Cu3SiO4 (space group Cmme); a study of an altermagnet's splitting in HSE06 (with r²SCAN+U's k-mesh correction) (remark: from a coarse k-mesh); mean altermagnetic spin-splitting energy calculated with the HSE06 hybrid functional: 0.025 eV